First-principles data

* PbNaFr2F6 (Fm-3m, no. 225): r2SCAN energy above hull (E_hull) 27 meV atom⁻¹, crystallographic density Dx 6.71 g cm⁻³, formation energy E_f calculated with spin–orbit coupling (SOC) -2.654 eV/atom
* Zr2VAl3 (R-3m), +1.2% uniaxial strain along [0001]: r2SCAN lattice constant a 5.296 Å, c 13.22 Å, crystallographic density Dx 4.877 g cm⁻³, nearest-neighbor distance averaged over all atoms 2.805 Å, shortest center-to-vertex distance in the V coordination polyhedron 2.681 Å, longest V–neighbour distance in the first coordination sphere 2.681 Å
* CoGdSrO4 (I4mm, no. 107): r2SCAN+U Gd 5d orbital occupancy per atom 1.2, VBM-referenced center of mass of the occupied Gd 5d partial DOS -2.48 eV, Gd 4f orbital occupancy per atom 7.1, VBM-referenced center of mass of the occupied Gd 4f partial DOS -2.90 eV, Co 3d orbital occupancy per atom 7.1, VBM-referenced center of mass of the occupied Co 3d partial DOS -2.37 eV
* HfRh/BAs (110) stack: r2SCAN interfacial energy per unit area (γ_int) 0.44 J/m2